Compound, Space group, System, Functional, Result
Laves phase Bi2Rb, -, -, HSE06+D3, enthalpy of formation -0.35 eV atom⁻¹
Nb2S9, P-1, at 300 K, r²SCAN+rVV10, median mean free path Λ of thermal energy carriers 28 nm; median group speed of heat-conducting phonon modes 2.1 km s⁻¹; κ-weighted median phonon relaxation time 14 ps